DFT (r2SCAN) gives TaNbPt in Fmm2 a product of resistivity and electron mean free path along the least favourable axis of 12.7 ×10⁻¹⁶ Ω m².

DFT (r2SCAN) gives monoclinic NbAuGa in No. 11 a NN Au–Ga separation of 2.67 angstrom and a NN Nb–Ga separation of 2.67 angstrom.

DFT (r2SCAN) predicts that trigonal Rb3ScV2O8 in No. 164 has a ΔHf of -2.77 eV atom⁻¹.

DFT (r2SCAN) predicts that rhombohedral Y4Ir3Ag in No. 166 has a mean atomic volume of 20.7 A^3/atom.

HSE06+SOC gives electrons as charge carriers in orthorhombic Mg2GaSbN4 in No. 31 a (S²σ/τ)_max at room temperature of 1.9 ×10¹⁰ W/(m K² s), a (S²σ/τ)_max at T = 600 K of 5.2 ×10¹⁰ W/(m K² s) and a (S²σ/τ)_max at T = 900 K of 9.3 ×10¹⁰ W/(m K² s).

HSE03 gives Ta10W in C2/m an average DOS within approximately ±0.4 eV of the Fermi level of 1.054 states/eV per atom.

DFT (r2SCAN) gives tetragonal Ni12Pt3Al in No. 123 a ΔHf of -0.16 eV atom⁻¹.

DFT-PBEsol predicts that trigonal CsKNaP in No. 164 (remark: doubtful: it relaxed to a cell whose proportions differ from the given one's by over 8%) has a ΔHf of -0.27 eV atom⁻¹.

hybrid DFT (HSE06) predicts that ZnGeSe3 in I-42d has a calculated VBM–CBM gap of 1.81 eV.

DFT-PBEsol gives tetragonal Al2SnSe in No. 122 (using the Al2SnTe cell parameters) a calculated lowest direct band-gap energy E_dir of 0.267 eV.

r2SCAN+rVV10 gives hexagonal CaC18 in No. 189 a stiffness coefficient c11 of 956 GPa, a stiffness coefficient c12 of 133 GPa, a stiffness coefficient c13 of 8.2 GPa, a stiffness coefficient c33 of 58.4 GPa and a stiffness coefficient c44 of 1.8 GPa.

DFT (r2SCAN) gives monoclinic Hf2ZrTiO8 in No. 6 (under uniaxial strain of +2% in the [001] direction) a calculated lowest direct band-gap energy E_dir of 4.100 eV.